| Crystal | Theory | Shortest interfacial contact distance [Å] | Interface dipole [eV] |
|---|---|---|---|
| TiIr3 (100) (Pm-3m) deposited on terbium oxytelluride (102) (I4/mmm) | r²SCAN+rVV10 | 1.97 | 2.19 |
| iron platinum (001) (P4/mmm) deposited on calcium tungstate (001) (I41/a) | r²SCAN+rVV10 | 2.01 | 0.545 |
| platinum ditelluride (0001) (P-3m1) deposited on SrAs (10-10) (P-62m) | r²SCAN+rVV10 | 2.95 | 1.70 |
| iron platinum (001) (P4/mmm) deposited on calcium molybdate (001) (I41/a) | r²SCAN+rVV10 | 1.98 | 0.29 |